Computed values

Crystal	Space group	Functional	Magnetization M [Bohr magnetons per atom]
LiPZn	P6₃mc	r2SCAN	0.00